Ga6Se [Pmna, #53]
functional: PET-MAD, harmonic, on a structure that the potential relaxed and DFT didn't
upper-to-lower edge frequency ratio of the lowest phonon band gap (machine-learning potential, 1 if no gap): 1.05
MLIP zero-point energy E_ZPE: 27.6 meV per atom
vibrational entropy at 298 K by a learned potential: 263.9 J/(mol K)

TiFePdGa [F-43m, #216]
functional: r2SCAN meta-GGA
E_hull: 54 meV per atom
cohesive energy per atom: 4.52 eV/atom
DOS(EF): 0.43 per eV per atom
γ_band: 4.04 mJ/(mol K²)
mass density: 8.36 g/cm³